Crystal; Symmetry; Theory; net magnetization [μB per atom]
Cu₂RhIrO₄; R3̄m; r²SCAN; 0.00
Na₂LuYO₄; C2/c; HSE06; 0.00
TiReSi; P6̄2m; r²SCAN; 0.00
LiFe₃NiP₁₂; R3̄; r²SCAN; 0.00
Ba₅Hf₃Sb₂O₁₅; Cmcm; r²SCAN; 0.00
Ca3Hg4Po; R-3m; PBEsol; 0.00
CuHgAlTe₃; C222₁; HSE06; 0.00
akermanite dicalcium magnesium disilicate; -; r²SCAN; 0.00